When trigonal InGaSSe (P3m1) (-3% equibiaxial strain in (0001)) is calculated with HSE06@PBE, the calculated minimum direct energy gap is 2.016 eV.
When hexagonal NaCuZn3Te4 (P63mc) is calculated with HSE06+D3, the calculated band gap with SOC is 1.79 eV and the ΔE vs. competing phases is 68 meV per atom.